First-principles data

## Y2PtZn2 [C2/m]
r2SCAN results
reflectance (450 nm): 44 %
reflectance (550 nm): 56 %
reflectance (633 nm): 59 %
reflectance (650 nm): 60 %

## monoclinic GaZr2Te4 [C2/m]
r²SCAN+rVV10 results
reflectance (450 nm): 30 %
reflectance (550 nm): 26 %
reflectance (633 nm): 38 %
reflectance (650 nm): 41 %

## LaPt3In3 [P63/m]
r2SCAN results
reflectance (450 nm): 44 %
reflectance (550 nm): 53 %
reflectance (633 nm): 55 %
reflectance (650 nm): 57 %

## HfNbMoAl [F-43m]
r2SCAN results
reflectance (450 nm): 54 %
reflectance (550 nm): 47 %
reflectance (633 nm): 50 %
reflectance (650 nm): 51 %

## cubic RhPdAuBi [F-43m]
r2SCAN results
reflectance (450 nm): 48 %
reflectance (550 nm): 51 %
reflectance (633 nm): 56 %
reflectance (650 nm): 56 %

## tetragonal TiV2 [I4/mmm]
r2SCAN results
reflectance (450 nm): 48 %
reflectance (550 nm): 51 %
reflectance (633 nm): 50 %
reflectance (650 nm): 50 %

## tetragonal ScIr4Ge2 [P4_2/mnm]
r2SCAN results
reflectance (450 nm): 55 %
reflectance (550 nm): 57 %
reflectance (633 nm): 56 %
reflectance (650 nm): 56 %

## tetragonal Ca2ZrPd9 [P4/mmm]
r2SCAN results
reflectance (450 nm): 54 %
reflectance (550 nm): 56 %
reflectance (633 nm): 53 %
reflectance (650 nm): 52 %

## orthorhombic Ag2SeBr5 [Cmcm]
r²SCAN+rVV10 results
reflectance (450 nm): 31 %
reflectance (550 nm): 27 %
reflectance (633 nm): 34 %
reflectance (650 nm): 35 %

## Ca2NiAu3Al4 [P-4m2]
r2SCAN results
reflectance (450 nm): 62 %
reflectance (550 nm): 60 %
reflectance (633 nm): 63 %
reflectance (650 nm): 64 %

## orthorhombic Ca2Zn2Ga [Immm]
r2SCAN results
reflectance (450 nm): 59 %
reflectance (550 nm): 68 %
reflectance (633 nm): 66 %
reflectance (650 nm): 66 %

## tetragonal Mn2Ni9As [P4/mmm]
r2SCAN results
reflectance (450 nm): 58 %
reflectance (550 nm): 61 %
reflectance (633 nm): 62 %
reflectance (650 nm): 62 %